First-principles data

MnFe$_3$Co$_3$ (Fmm2) by MEAM (force field) -> conventional cell volume 322.0 Å³, number of formula units Z 4
CoCrP2 (Pmc21) by MACE-MPA-0 (machine-learned potential) -> unit-cell volume (Z = 2) 94.88 Å³, volume per atom 11.86 Å³
NdAlH$_6$ (R$\bar{3}$m) by DFT-r2SCAN -> unit-cell volume (hexagonal axes) 221.3 Å³, number of atoms in the cell 24
Sr2AuN (P21/m) by DFT-PBEsol -> unit cell volume (8 atoms) 181.6 Å³, volume per atom 22.70 Å³